DFT results

Within HISS+SOC, Li2HfF6 (space group P-31m) is found to have a unit cell volume (9 atoms) of 98.90 Å³ and a volume per atom of 10.99 Å³. Within PET-OMat-S (machine-learned potential), PbMnZnF6 (lead manganese zinc fluoride) (space group P312, No. 149) is found to have a volume of the conventional unit cell of 140.7 Å³ and a number of atoms in the cell of 9.